rhombohedral scandium(III) telluride (Sc2Te3) in R-3c, No. 167 was studied in r2SCAN+rVV10, where its unit cell volume (hexagonal axes, 30 atoms) equals 902.1 Å³.
monoclinic CdBe3S4 in P21, No. 4 was studied in r2SCAN+rVV10, where its volume of the unit cell (64 atoms) equals 1055 Å³.